Calculated properties

* BiIn (P4/nmm, No. 129), (110)-plane biaxial strain: +2.4%: DFT (LDA) direction-averaged in-plane stress σip (positive for tension) 1.394 GPa
* PoSe3 (Im-3m, No. 229), (001)-plane biaxial strain: +2.25%: DFT-PBEsol direction-averaged in-plane stress σip (positive for tension) 3.167 GPa
* Co3MoW2 (Pmm2, No. 25), (010)-plane biaxial strain: +2.4%: hybrid DFT (HSE06) direction-averaged in-plane stress σip (positive for tension) 6.738 GPa
* Pt6IrFe (I4/mmm, No. 139), (001)-plane biaxial strain: +2%: DFT-PBEsol direction-averaged in-plane stress σip (positive for tension) 6.843 GPa